Computed values

Q: What does r2SCANh give for AlSbTe in Pmc21, #26?
A: The unit-cell volume is 421.9 Å³, the number of formula units Z is 4 and the volume per atom is 35.16 Å³.

Q: What does r2SCAN give for Ba4Ti3O10 in Fmm2, #42?
A: The unit-cell volume (68 atoms) is 951.3 Å³.

Q: What does r2SCAN give for Sc2InGa3N6 in P-3m1?
A: The unit-cell volume is 127.6 Å³ and the number of atoms in the cell is 12.

Q: What does r2SCAN give for Y3Mg3PdAg2 in P-62m, #189?
A: The unit-cell volume (Z = 1) is 206.4 Å³.

Task: estimate the PBE result for WC-type NbN.
Answer: unit-cell volume (2 atoms) 22.14 Å³

Q: What does PET-OMat-S (machine-learned potential) give for V2TaNbO8 in Immm, #71?
A: The unit-cell volume is 277.8 Å³, the number of formula units Z is 2 and the volume per atom is 11.58 Å³.

Task: estimate the r2SCAN result for Na3Mn6Ga2As6Te2 in P-3m1, #164.
Answer: unit-cell volume 463.6 Å³ and number of atoms in the cell 19

Task: estimate the PBEsol result for PrAuGe in P63mc, #186.
Answer: unit-cell volume 130.3 Å³, number of formula units Z 2 and volume per atom 21.71 Å³